Simulation summary

[r2SCAN+rVV10] Bi4 Se1 Y5 in I4/m: cell volume V (20 atoms) = 593.6 Å³, volume per atom = 29.68 Å³
[r²SCAN] cubic perovskite BaRuO3 in Pm-3m: cell volume V = 65.20 Å³, number of formula units Z = 1
[PBEsol] Ru1 Sn2 in Fm-3m: cell volume (Z = 4) = 251.7 Å³
[r2SCAN+rVV10] Al2 As2 Ba1 in P63/mmc: volume of the conventional unit cell (Z = 2) = 261.4 Å³
[r²SCAN] Ba2 O6 Sn1 Zr1 in P4/mmm: volume of the conventional unit cell (Z = 1) = 145.2 Å³
[PBEsol] Ag8 Zr1 in I4/mmm: unit cell volume (18 atoms) = 310.4 Å³
[r2SCAN+rVV10] RbYHf2O6 in P21/c: conventional cell volume = 563.2 Å³, number of formula units Z = 4
[MACE-MPA-0+D3(BJ) (machine-learned potential)] O4 Si1 Zr1 in Cmmm: volume of the unit cell = 124.6 Å³, number of formula units Z = 2
[rev-vdW-DF2] Mo1 O8 Re1 V1 in P3m1: unit cell volume = 166.3 Å³, number of atoms in the cell = 11, volume per atom = 15.12 Å³
[PET-OMAD-S (machine-learned potential)] ZrSi3C3Sn in P3m1: unit cell volume = 114.6 Å³, number of formula units Z = 1
[AM05] Al1 Hf4 Ru1 in I422: unit cell volume (Z = 2) = 229.4 Å³
[r²SCAN] F1 Se1 Y1 in P63/mmc: cell volume (Z = 4) = 256.7 Å³
[PBEsol] Si2 Sr1 in Fddd: cell volume V (Z = 8) = 533.5 Å³
[r2SCAN+rVV10] BaMgSnAs2 in Cmc21: unit cell volume (20 atoms) = 598.4 Å³, volume per atom = 29.92 Å³
[r²SCAN] Rb1 Si1 Te2 in I-42m: volume of the conventional unit cell = 1551 Å³, number of formula units Z = 8
[GAM] C1 Ga2 Ti6 in P-62m: cell volume V = 133.7 Å³, number of formula units Z = 1
[PET-OMAD-S (machine-learned potential)] orthorhombic perovskite BaZrS3: unit cell volume (20 atoms) = 473.6 Å³
[SevenNet-l3i5 (machine-learned potential)] C2 Nb1 Ta1 in P4/mmm: unit cell volume = 45.34 Å³, number of formula units Z = 1, volume per atom = 11.33 Å³
[r²SCAN] Ba4 Ca2 Sr3 in C2/m: cell volume V (Z = 2) = 1014 Å³
[r2SCAN+rVV10] Cs2 Mn1 Te2 in Ibam: unit cell volume (20 atoms) = 855.4 Å³
[r²SCAN] alpha-ThSi2-type CaSi2: unit cell volume (Z = 4) = 245.4 Å³
[PBEsol] Co1 Ge1 Hf2 in P21/m: conventional cell volume (8 atoms) = 134.6 Å³, volume per atom = 16.83 Å³
[PBEsol] Mo3W in Fm-3m: cell volume V = 247.0 Å³, number of formula units Z = 4
[vdW-DF2] Gd5 Si3 in P63/mcm: unit cell volume (Z = 2) = 437.0 Å³